First-principles data

Y6SnS4 (Cmcm) by r²SCAN => electrons per atom (filled shells, Y 4d) 2.1, electrons per atom (filled shells, Sn 5s) 1.3, band centre from the Fermi level (filled shells, Sn 5s) -7.62 eV, electrons per atom (filled shells, Sn 5p) 3.2, band centre from the Fermi level (filled shells, Sn 5p) -2.22 eV, electrons per atom (filled shells, S 3p) 4.6
Sc6IrSn2 (P-62m) by r²SCAN => electrons per atom (filled shells, Sc 3d) 1.8, band centre from the Fermi level (filled shells, Sc 3d) -1.62 eV, electrons per atom (filled shells, Ir 5d) 8.1, band centre from the Fermi level (filled shells, Ir 5d) -3.02 eV, electrons per atom (filled shells, Sn 5s) 1.4, band centre from the Fermi level (filled shells, Sn 5s) -7.68 eV
C13H13Cl3N2OPt (P-1) by r2SCAN+rVV10 => electrons per atom (filled shells, N 2p) 3.4, band centre from the valence band top (filled shells, N 2p) -5.45 eV, electrons per atom (filled shells, H 1s) 0.7, band centre from the valence band top (filled shells, H 1s) -5.45 eV, electrons per atom (filled shells, Pt 5d) 8.0, band centre from the valence band top (filled shells, Pt 5d) -3.43 eV
PtC4O2N2H10Cl2 (P-1) by r2SCAN+rVV10 => electrons per atom (filled shells, C 2p) 2.9, band centre from the valence band top (filled shells, C 2p) -5.33 eV, electrons per atom (filled shells, O 2p) 4.5, band centre from the valence band top (filled shells, O 2p) -5.17 eV, electrons per atom (filled shells, Cl 3p) 5.5, band centre from the valence band top (filled shells, Cl 3p) -2.49 eV
ScMg5 (C2/m) by r²SCAN => electrons per atom (filled shells, Sc 3d) 2.2, band centre from the Fermi level (filled shells, Sc 3d) -0.98 eV
EuFe2B6 (Immm) by r²SCAN => electrons per atom (filled shells, B 2p) 2.5, band centre from the Fermi level (filled shells, B 2p) -5.12 eV
Fr2GeTe3O12 (R-3m) by r²SCAN => electrons per atom (filled shells, Ge 4s) 0.6, band centre from the valence band top (filled shells, Ge 4s) -8.08 eV, electrons per atom (filled shells, Ge 4p) 1.0, band centre from the valence band top (filled shells, Ge 4p) -5.03 eV, electrons per atom (filled shells, Te 5s) 0.7, band centre from the valence band top (filled shells, Te 5s) -10.08 eV
NdFeSi (P4/nmm) by r²SCAN => electrons per atom (filled shells, Nd 5d) 2.4, band centre from the Fermi level (filled shells, Nd 5d) -2.13 eV, electrons per atom (filled shells, Fe 3d) 6.8, band centre from the Fermi level (filled shells, Fe 3d) -2.56 eV, electrons per atom (filled shells, Si 3p) 3.1, band centre from the Fermi level (filled shells, Si 3p) -2.91 eV
LaRuPdGe2 (I-4m2) by r²SCAN => electrons per atom (filled shells, La 5d) 2.1, band centre from the Fermi level (filled shells, La 5d) -2.73 eV, electrons per atom (filled shells, La 4f) 0.2, band centre from the Fermi level (filled shells, La 4f) -2.02 eV, electrons per atom (filled shells, Ru 4d) 7.4, band centre from the Fermi level (filled shells, Ru 4d) -2.43 eV
CsTl2NpBr8 (P2/m) by r2SCAN+U => electrons per atom (filled shells, Cs 5p) 6.0, band centre from the Fermi level (filled shells, Cs 5p) -6.93 eV, electrons per atom (filled shells, Tl 6s) 1.8, band centre from the Fermi level (filled shells, Tl 6s) -3.80 eV, electrons per atom (filled shells, Tl 6p) 0.9, electrons per atom (filled shells, Np 6d) 2.2
Na2TlOsBr8 (P2/m) by r2SCAN+rVV10 => electrons per atom (filled shells, Tl 6s) 1.4, band centre from the valence band top (filled shells, Tl 6s) -6.24 eV, electrons per atom (filled shells, Tl 6p) 1.3, electrons per atom (filled shells, Os 5d) 6.5, band centre from the valence band top (filled shells, Os 5d) -2.72 eV, electrons per atom (filled shells, Br 4p) 5.3
CaNi (Cmcm) by r²SCAN => electrons per atom (filled shells, Ni 3d) 9.1, band centre from the Fermi level (filled shells, Ni 3d) -1.63 eV